1. Ag1 Se3 Sr1 Y1 (space group No. 11): r²SCAN+rVV10 single-crystal elastic constant C11 63.3 GPa, single-crystal elastic constant C12 30.1 GPa, single-crystal elastic constant C13 37.6 GPa, single-crystal elastic constant C22 107 GPa, single-crystal elastic constant C23 33.6 GPa, single-crystal elastic constant C33 86.3 GPa